Calculated properties

Task: estimate the hybrid DFT (HSE06) result for LaIrAs2 [R-3m].
Answer: bandgap calculated with spin–orbit coupling (SOC) 0.00 eV

Task: estimate the DFT (r2SCAN) result for Hf2GaSb3 [P-4m2].
Answer: bandgap calculated with spin–orbit coupling (SOC) 0.00 eV

Task: estimate the DFT (r2SCAN) result for SnCuHf [P6₃mc].
Answer: bandgap calculated with spin–orbit coupling (SOC) 0.00 eV

Q: What does r²SCAN+rVV10 give for RbNa2Te2 [P21/m]?
A: The bandgap calculated with spin–orbit coupling (SOC) is 0.00 eV.

Q: What does DFT (r2SCAN) give for PtNi₄V [P2₁/m]?
A: The bandgap calculated with spin–orbit coupling (SOC) is 0.00 eV.

Q: What does hybrid DFT (HSE06) give for PdNiTe [Pnma]?
A: The bandgap calculated with spin–orbit coupling (SOC) is 0.00 eV.

Q: What does DFT (r2SCAN) give for MnAu4Zn3 [I4/mmm]?
A: The bandgap calculated with spin–orbit coupling (SOC) is 0.00 eV.

Task: estimate the r²SCAN+U result for Na4Co3PaO8 [C2/m].
Answer: bandgap calculated with spin–orbit coupling (SOC) 1.10 eV

Q: What does DFT (r2SCAN) give for Ga₄Pt₅Ca₂ [Fmmm]?
A: The bandgap calculated with spin–orbit coupling (SOC) is 0.00 eV.

Task: estimate the DFT (r2SCAN) result for CuIr₂Rh₃ [P4/mmm].
Answer: bandgap calculated with spin–orbit coupling (SOC) 0.00 eV

Q: What does hybrid DFT (HSE06) give for a substitutionally disordered alloy of Ca₂Ga₀.₂₁₄Al₁.₇₈₆O₅ [Ima2]?
A: The bandgap calculated with spin–orbit coupling (SOC) is 5.17 eV and the calculated band-gap bowing is -0.05 eV.

Task: estimate the r²SCAN+rVV10 result for Hg4TeS3 [Pmn21].
Answer: bandgap calculated with spin–orbit coupling (SOC) 0.00 eV

Q: What does DFT (r2SCAN) give for In₂Pt₃Mg₃ [P6₃/mcm]?
A: The bandgap calculated with spin–orbit coupling (SOC) is 0.00 eV.

Task: estimate the hybrid DFT (HSE06) result for a random alloy of SrBi0.5Sb1.5O6 [P-31m].
Answer: bandgap calculated with spin–orbit coupling (SOC) 3.68 eV, calculated minimum vertical gap between the valence and conduction bands 3.87 eV and calculated band-gap bowing 3.43 eV

Task: estimate the hybrid DFT (HSE06) result for Ni₂MoWP₄ [P6̄m2].
Answer: bandgap calculated with spin–orbit coupling (SOC) 0.00 eV

Q: What does DFT (r2SCAN) give for Fe2Pt9Au [P4/mmm]?
A: The bandgap calculated with spin–orbit coupling (SOC) is 0.00 eV.